Simulation summary

formula & space group & functional & remark & total spin moment [μB/formula unit] \\
\hline
Tl$_2$InNbTe$_4$ (thallium indium niobium telluride) & I$\bar{4}$2m & r2SCAN+rVV10 & - & 0.00 \\
Mg$_3$Ni$_2$O$_6$ (magnesium nickel oxide) & I4/mmm & BEEF-vdW & another spin order may be lower & 1.75 \\